Computed values

Task: estimate the r2SCAN result for Zr3Ta4C7 (R3m) ((0001) in-plane biaxial strain of -4.5%, no out-of-plane cell relaxation).
Answer: mean distance to the nearest neighbour 2.198 Å, shortest distance from C to its first shell of neighbours 2.172 Å and longest distance from C to its first shell of neighbours 2.274 Å

Q: What does r2SCAN give for Ga4PAs3 (Amm2) (lattice parameters set to In4PAs3 values)?
A: The mean distance to the nearest neighbour is 2.595 Å and the mean distance from the Ga site to its 4 nearest neighbours is 2.623 Å.

Q: What does r2SCAN give for TiNiSi-type TiPtGe (under +3% shear between [001] and [100])?
A: The mean distance to the nearest neighbour is 2.514 Å, the shortest distance from Ge to its first shell of neighbours is 2.436 Å and the longest distance from Ge to its first shell of neighbours is 2.851 Å.

Task: estimate the PBEsol result for Rh2CoPb (I4/mmm) (under +3% shear between [001] and [100]).
Answer: mean distance to the nearest neighbour 2.678 Å, shortest distance from Pb to its first shell of neighbours 2.693 Å and longest distance from Pb to its first shell of neighbours 2.856 Å

Task: estimate the r2SCAN result for Ba2Cd2P2O (I4/mmm) (lattice parameters set to Ba2Sr2P2O values).
Answer: mean distance to the nearest neighbour 2.672 Å and mean distance from the Cd site to its 2 nearest neighbours 2.438 Å

Task: estimate the r2SCAN result for the (001) surface of YRuO3 (Pnma) (7.7 Å film).
Answer: mean distance to the nearest neighbour 2.034 Å, distance between the film's outermost nuclei 6.689 Å and shortest distance between two atoms 1.923 Å